Calculated properties

tetragonal GaHf₂ [I4/mcm] by r2SCAN → abs. cross section per particle volume (small sphere in water, 400–700 nm) 15 μm²/μm³, abs. cross section per particle volume (small sphere in water, 700–1350 nm) 7.9 μm²/μm³